Simulation summary

crystal  symmetry  system  functional  remark  result
MnTiF$_6$  #225  uniaxially strained by -1% along [111]  DFT-PBEsol  -  lowest optical phonon at the zone centre (negative if imaginary) -32.72 cm⁻¹
NaFe2Sb2  I4/mmm  -  PET-OMat-S (machine-learned potential)  -  lowest optical phonon at the zone centre (negative if imaginary) 68.82 cm⁻¹
KYO$_2$  #194  -  DFT-PBEsol  -  lowest optical phonon at the zone centre (negative if imaginary) 53.00 cm⁻¹; mean lattice thermal conductivity at 300 K 8.668 W/(m K); lattice thermal conductivity across the c axis at 300 K 10.74 W/(m K); lattice thermal conductivity along the c axis at 300 K 4.520 W/(m K); mean lattice thermal conductivity at 300 K with a single isotope of each element 8.734 W/(m K)
Ti$_2$AgH$_2$  #139  -  hybrid DFT (HSE06)  -  lowest optical phonon at the zone centre (negative if imaginary) 125.3 cm⁻¹
Pd$_6$AgAu$_3$Sb$_2$  #8  -  PET-MAD-S 1.6 (machine-learned potential)  -  lowest optical phonon at the zone centre (negative if imaginary) 42.24 cm⁻¹
AlCoRhNi  #47  -  SevenNet-0 (machine-learned potential)  -  lowest optical phonon at the zone centre (negative if imaginary) 105.8 cm⁻¹
MgCd5S6  Cm  -2.4% biaxial strain in the (010) plane  DFT (r2SCAN)  -  lowest optical phonon at the zone centre (negative if imaginary) 40.79 cm⁻¹; mean electronic relative permittivity 5.132; long-wavelength refractive index (mean over directions) 2.265
In$_2$PdNi  #123  applied [001]–[100] shear of +6.75%  DFT (LDA)  -  lowest optical phonon at the zone centre (negative if imaginary) 39.43 cm⁻¹
Y4Ti4Sn3Ge  I4mm  -  PET-OMat-S (machine-learned potential)  -  lowest optical phonon at the zone centre (negative if imaginary) 76.24 cm⁻¹
ZrSnO$_4$  #119  -  DFT-PBEsol  -  lowest optical phonon at the zone centre (negative if imaginary) 137.9 cm⁻¹; mean lattice thermal conductivity at 300 K 17.22 W/(m K); lattice thermal conductivity across the c axis at 300 K 20.81 W/(m K); mean lattice thermal conductivity at 300 K with a single isotope of each element 17.49 W/(m K)
MnPt$_2$Ga  #123  -  DFT (r2SCAN)  not the ground state  lowest optical phonon at the zone centre (negative if imaginary) 70.17 cm⁻¹
HfCu$_2$  #191  -  HSEsol  -  lowest optical phonon at the zone centre (negative if imaginary) 116.5 cm⁻¹
ordered ZnSe$_{0.25}$Te$_{0.75}$  #156  -  DFT (r2SCAN)  -  lowest optical phonon at the zone centre (negative if imaginary) 35.67 cm⁻¹; mean lattice thermal conductivity at 300 K 9.760 W/(m K); lattice thermal conductivity across the c axis at 300 K 10.12 W/(m K); lattice thermal conductivity along the c axis at 300 K 9.045 W/(m K); mean lattice thermal conductivity at 300 K with a single isotope of each element 10.11 W/(m K)
CuZn$_2$GaTe$_4$  #121  under biaxial strain of +1.6% in the (100) plane  DFT-PBEsol  -  lowest optical phonon at the zone centre (negative if imaginary) 55.38 cm⁻¹
AgCuAl$_2$Se$_4$  #121  -  DFT (r2SCAN)  -  lowest optical phonon at the zone centre (negative if imaginary) 55.38 cm⁻¹
Sc$_2$Rh$_4$ZnAl  #123  -  DFT-PBEsol  -  lowest optical phonon at the zone centre (negative if imaginary) 116.2 cm⁻¹
Hg$_2$ZnSTe$_2$  #8  -  DFT (r2SCAN)  -  lowest optical phonon at the zone centre (negative if imaginary) 21.35 cm⁻¹
Cd2Zn2SSe3  P3m1  -  PET-OMAD-S (machine-learned potential)  -  lowest optical phonon at the zone centre (negative if imaginary) 28.78 cm⁻¹
CaAu2AgZn2  P-3m1  -3% biaxial strain in the (0001) plane  hybrid DFT (HSE06)  -  lowest optical phonon at the zone centre (negative if imaginary) 59.65 cm⁻¹
HgSnS$_2$  #186  -  rVV10  -  lowest optical phonon at the zone centre (negative if imaginary) 12.88 cm⁻¹
Ta2RhCu  P4/mmm  -  PET-OMat-S (machine-learned potential)  -  lowest optical phonon at the zone centre (negative if imaginary) 96.65 cm⁻¹
LaPdMnGe$_2$  #119  under biaxial strain of +2% in the (110) plane  hybrid DFT (HSE06)  -  lowest optical phonon at the zone centre (negative if imaginary) 77.38 cm⁻¹
La$_2$InGaO$_6$  #148  -  PBE0  -  lowest optical phonon at the zone centre (negative if imaginary) 41.85 cm⁻¹
InGaS$_3$  #36  -  HSE06+D3(BJ)  -  lowest optical phonon at the zone centre (negative if imaginary) 44.69 cm⁻¹
Zr$_2$N$_2$Se  #194  -  DFT (r2SCAN)  -  lowest optical phonon at the zone centre (negative if imaginary) 71.63 cm⁻¹
In$_3$Ga$_3$Sb$_2$P$_4$  #8  under biaxial strain of -0.8% in the (001) plane  DFT (r2SCAN)  -  lowest optical phonon at the zone centre (negative if imaginary) 33.53 cm⁻¹
Na$_2$ScO$_6$Br  #148  -  hybrid DFT (HSE06)  -  lowest optical phonon at the zone centre (negative if imaginary) 73.05 cm⁻¹
KAgAsCl6  C2  -  DFT (r2SCAN)  -  lowest optical phonon at the zone centre (negative if imaginary) 29.00 cm⁻¹
hexagonal Mn3Ge  P63/mmc  -0.75% uniaxial strain along [0001]  DFT-PBEsol  -  lowest optical phonon at the zone centre (negative if imaginary) 129.5 cm⁻¹
ScCoZn  #74  -  PET-OMat-S (machine-learned potential)  -  lowest optical phonon at the zone centre (negative if imaginary) 42.15 cm⁻¹
ordered Sc$_{0.5}$Al$_{0.5}$N  #141  4 GPa  DFT (r2SCAN)  -  lowest optical phonon at the zone centre (negative if imaginary) 131.4 cm⁻¹
Y2Au2Ga  Cmmm  -  DFT (LDA)  -  lowest optical phonon at the zone centre (negative if imaginary) 69.48 cm⁻¹